Simulation summary

VCoFrF6 in C2/m by r²SCAN+U -> magnetic ordering (Curie) temperature 8.1 K, T_MFA 20 K, Curie–Weiss temperature -35 K, bandwidth of spin-wave excitations 7.3 meV, spin wave stiffness D 36 meV Å², exchange constant A 0.10 pJ/m